[r²SCAN] tetragonal Ti₃Re₂Ni (P4/mmm): formation energy = -0.46 eV atom⁻¹
[HSE06+D3] BiCuTe2 (Pnma): formation energy = -0.15 eV atom⁻¹; vs measured: BiCuTe2 (phase not stated): formation enthalpy -61.3 kJ/mol (298 K, EMF)